First-principles data

CsRbSn2Bi2 [P3m1] | r2SCAN+rVV10 shifted to the HSE06 gap | theoretical onset above band gap 0.10 eV | onset of direct absorption at 10 per μm 1.38 eV | direct absorption at 589 nm 32 per μm | efficiency of an ideal solar cell 0.5 μm thick by direct absorption 1.3 %
NaPuF5 [P-1] | r2SCAN | electron density of states mass 12 m_e | effective density of conduction states at 300 K 1.1e+21 per cm³ | distance to the next conduction band of its spin 0.10 eV | distance to the conduction bottom of the other spin 0.92 eV | hole mass 12 m_e | hole density of states mass 5.9 m_e